First-principles data

We ran rSCAN on In3As2Sb (P3m1) and found that its conventional cell volume is 184.4 Å³ and its number of atoms in the cell is 6.

We ran r²SCAN on MgNiH3 (Pm-3m) and found that its conventional cell volume is 36.40 Å³, its number of atoms in the cell is 5 and its volume per atom is 7.280 Å³.

When Hf2ZrRu3Ge2Si (Amm2) is calculated with r²SCAN, the conventional cell volume is 288.2 Å³, the number of atoms in the cell is 18 and the volume per atom is 16.01 Å³.

We ran r²SCAN on Ca2Sb2O5 (P21/m) and found that its conventional cell volume is 293.0 Å³, its number of atoms in the cell is 18 and its volume per atom is 16.28 Å³.

When RhPdCuAl (F-43m) is calculated with vdW-DF-cx, the conventional cell volume (Z = 4) is 210.9 Å³.

When Sc4In3N7 (Immm) is calculated with PET-OMat-S+D3(BJ) (machine-learned potential), the conventional cell volume (Z = 2) is 332.0 Å³.

When CaDyOs2Si2 (P4/nmm) is calculated with r²SCAN, the conventional cell volume (Z = 2) is 236.6 Å³.

We ran r²SCAN+rVV10 on Cs4ZrTe4 (C2/c) and found that its conventional cell volume (Z = 4) is 1813 Å³.

When InGaCl4 (Pnna) is calculated with r²SCAN+rVV10, the conventional cell volume is 682.3 Å³ and the number of formula units Z is 4.

We ran r²SCAN+rVV10 on Pb5Te4Se (I4/mmm) and found that its conventional cell volume (20 atoms) is 663.6 Å³ and its volume per atom is 33.18 Å³.

When ScIrGe (Pnma) is calculated with r²SCAN+rVV10, the conventional cell volume is 198.4 Å³ and the number of atoms in the cell is 12.

When Cd2SnS4 (I-42m) is calculated with r²SCAN, the conventional cell volume (14 atoms) is 375.6 Å³.